Formula	Space group	Functional	Total spin moment [μB/formula unit]
YSc3O6	R3	DFT-PBEsol	0.00
zirconium thallium carbide MAX phase	-	DFT (r2SCAN)	0.00
CdCl2-type cobalt chloride	R-3m, rhombohedral	r2SCAN+U+rVV10	0.00
YSbTe	Pnma, orthorhombic	DFT (r2SCAN)	0.00